First-principles data

At the r2SCAN level, KAsTeO<sub>6</sub> in P312 shows a unit cell volume (Z = 1) of 131.8 Å³.
At the r2SCAN level, CsH<sub>2</sub>PO<sub>4</sub> in Fdd2 shows a cell volume of 950.4 Å³, a number of atoms in the cell of 64 and a volume per atom of 14.85 Å³.
According to r2SCAN, Sc<sub>2</sub>S<sub>3</sub> in C2/m has a cell volume V (Z = 4) of 425.5 Å³.
According to r2SCAN, AgAuBi in P4/nmm has a unit-cell volume (Z = 2) of 132.8 Å³.
At the PBEsol level, Ir<sub>3</sub>Sn<sub>7</sub> in Im-3m shows a unit cell volume of 826.0 Å³ and a number of formula units Z of 4.
At the SCAN level, PbCuAsS3 in Pmn21 shows a volume of the unit cell (Z = 4) of 551.0 Å³.
At the r2SCAN level, AcSeS in Pnma shows a unit cell volume of 644.4 Å³ and a number of formula units Z of 8.
At the r2SCAN level, Tb<sub>3</sub>Mn<sub>2</sub>Co<sub>7</sub> in R-3m shows a volume of the conventional unit cell (hexagonal axes, 36 atoms) of 543.6 Å³.
According to N12, Ba<sub>5</sub>Sb<sub>2</sub>OTe in P4/mmm has a unit cell volume of 337.8 Å³ and a number of formula units Z of 1.
According to r²SCAN+U, CuF2 in P42/mnm has a unit cell volume of 67.08 Å³ and a number of atoms in the cell of 6.
According to r²SCAN+rVV10, ZnInAsTe in R3m has a unit cell volume (hexagonal axes) of 338.2 Å³, a number of formula units Z of 3 and a volume per atom of 28.18 Å³.
According to rVV10, TiSSe in Pmn2<sub>1</sub> has a unit cell volume of 257.2 Å³, a number of atoms in the cell of 12 and a volume per atom of 21.43 Å³.
According to r²SCAN+D3(BJ), C<sub>8</sub>H<sub>20</sub>Cu<sub>2</sub>I<sub>2</sub>N<sub>4</sub>S<sub>4</sub> in P-1 has a volume of the conventional unit cell (Z = 1) of 482.5 Å³.
At the r2SCAN level, La2Rh4InGa3 in P-4m2 shows a unit cell volume of 195.4 Å³, a number of formula units Z of 1 and a volume per atom of 19.54 Å³.
At the PBEsol level, CdAs2 in P21/c shows a conventional cell volume (Z = 8) of 646.3 Å³.
At the r2SCAN level, ScTi<sub>3</sub>Sn<sub>7</sub>SbO<sub>16</sub> in C2/m shows a cell volume of 1746 Å³ and a number of atoms in the cell of 112.
At the r2SCAN level, YNbSi in P4/nmm shows a cell volume V of 124.9 Å³, a number of atoms in the cell of 6 and a volume per atom of 20.82 Å³.
According to HSE06, Ti3Ge2O10 in Cmm2 has a cell volume V of 594.0 Å³, a number of atoms in the cell of 60 and a volume per atom of 9.900 Å³.
According to PET-OMAD-S (machine-learned potential), Ti2TaIr in P4/mmm has a unit cell volume of 62.28 Å³ and a number of formula units Z of 1.
According to r2SCAN, K<sub>2</sub>TlSn<sub>3</sub>As<sub>3</sub> in P3m1 has a cell volume V (Z = 1) of 280.8 Å³ and a volume per atom of 31.20 Å³.
According to vdW-DF3-opt1, MgHgS<sub>2</sub> in Pmc2<sub>1</sub> has a cell volume V of 192.7 Å³, a number of atoms in the cell of 8 and a volume per atom of 24.09 Å³.
At the PET-OMat (a learned potential that was trained on PBE), at its own relaxed structure and not DFT's level, Co2MnGe in Fm-3m shows a unit cell volume of 188.6 Å³ and a number of atoms in the cell of 16.
According to PBE, Hf<sub>5</sub>SiN<sub>8</sub> in F-43m has a unit-cell volume of 699.2 Å³ and a number of formula units Z of 4.
At the SevenNet-l3i5 (machine-learned potential) level, TiTa<sub>3</sub> in C2/m shows a volume of the conventional unit cell (8 atoms) of 143.3 Å³.